DFT results

tetragonal Ca4As2S in I-42d, no. 122 | r2SCAN meta-GGA | cell volume V 688.0 Å³ | number of formula units Z 4
tetragonal Hg2SnSe2Te in I4/mmm, no. 139 | DFT (PBE) | cell volume V (Z = 2) 319.6 Å³
antiperovskite Nd3InN in Pm-3m, no. 221 | r2SCAN+rVV10 | cell volume V (Z = 1) 125.8 Å³
tetragonal MgYZr2C in P4/mmm, no. 123 | AM05 | cell volume V 102.1 Å³ | number of formula units Z 1 | volume per atom 20.42 Å³
orthorhombic IBr in Cmcm, no. 63 | rVV10 (remark: doubtful: it relaxed to a cell whose proportions differ from the given one's by over 8%) | cell volume V (8 atoms) 292.6 Å³
hexagonal TbMn6GaGe5 in P-6m2, no. 187 | r2SCAN meta-GGA | cell volume V (Z = 1) 199.8 Å³
rhombohedral Ti2Ta2NbC5 in R3m, no. 160 | r2SCAN meta-GGA | cell volume V (hexagonal axes, Z = 3) 323.4 Å³ | volume per atom 10.78 Å³
rhombohedral Ba2RuIrO6 in R-3m, no. 166 | r2SCAN meta-GGA | cell volume V (hexagonal axes) 825.6 Å³ | number of formula units Z 6 | volume per atom 13.76 Å³
Al5InGa2Te3Se5 in Pm | DFT-LDA | cell volume V 429.2 Å³ | number of atoms in the cell 16
MAX-phase Ti2GeC | r2SCAN meta-GGA | cell volume V (Z = 2) 106.4 Å³ | volume per atom 13.30 Å³
tetragonal NaAlSi in P4/nmm, no. 129 | r2SCAN meta-GGA | cell volume V (Z = 2) 124.0 Å³
tetragonal Ba2Mg2PtZn5 in P4mm, no. 99 | r2SCAN meta-GGA | cell volume V 230.1 Å³ | number of atoms in the cell 10 | volume per atom 23.01 Å³
L12 Pt3In in Pm-3m | SCAN | cell volume V 62.97 Å³ | number of formula units Z 1 | volume per atom 15.74 Å³
orthorhombic Ta2VB4 in Immm, no. 71 | DFT-LDA | cell volume V (Z = 2) 133.9 Å³
orthorhombic NiPTe in Pbcn, no. 60 | r2SCAN+rVV10 | cell volume V (Z = 8) 451.2 Å³
rhombohedral TlInMnSnI6 in R3, no. 146 | DFT (PBEsol) | cell volume V (hexagonal axes, 30 atoms) 1161 Å³
Ba2PdCuP2 in P-6m2 | DFT-LDA | cell volume V 135.4 Å³ | number of formula units Z 1
monoclinic C7H7Cl2N in P2_1/c, no. 14 | r2SCAN+rVV10 | cell volume V 722.8 Å³ | number of formula units Z 4
MgZn2CdO4 in Pm | SevenNet-l3i5 (machine-learned potential) | cell volume V 107.7 Å³ | number of atoms in the cell 8
triclinic Mo2OsTe4 in P-1, no. 2 | HSE06 hybrid DFT | cell volume V 358.0 Å³ | number of formula units Z 2
rhombohedral CrCl3 in R-3 | rVV10 | cell volume V (hexagonal axes, 24 atoms) 535.4 Å³
cubic Ti6PtIn in Pm-3, no. 200 | DFT (PBEsol) | cell volume V (Z = 1) 130.5 Å³ | volume per atom 16.32 Å³
trigonal GeSi2 in P3m1, no. 156 | r2SCAN+SOC | cell volume V 251.3 Å³ | number of formula units Z 4
orthorhombic Ba2PtSi in Amm2, no. 38 | r2SCAN meta-GGA | cell volume V 251.1 Å³ | number of atoms in the cell 8